* Ti3TaNb2W3Al3 (Cmm2, #35): r2SCAN volume of the unit cell 394.8 Å³, number of formula units Z 2, volume per atom 16.45 Å³
* Ti3NbN4 (I4/mmm): r2SCAN cell volume V (16 atoms) 157.2 Å³, volume per atom 9.822 Å³
* B2 ScRu (Pm-3m): LDA volume of the unit cell 30.94 Å³, number of formula units Z 1
* InGa3O6 (Cm, #8): PBE volume of the unit cell 238.4 Å³, number of formula units Z 2